HISS predicts that ScPtNiIn in I-4m2, #119 has a conventional cell volume of 130.7 Å³, a number of formula units Z of 2 and a volume per atom of 16.33 Å³.